Ge8Ni7Pd in P-1 was studied in r2SCAN, harmonic, where its maximum phonon frequency (r2SCAN) equals 281 1/cm, its lowest r2SCAN vibrational frequency among modes that double the unit cell (negative for an imaginary mode) equals 54 1/cm and its ratio of the upper to the lower edge of the first phononic band gap (r2SCAN, 1 if gapless) equals 1.00.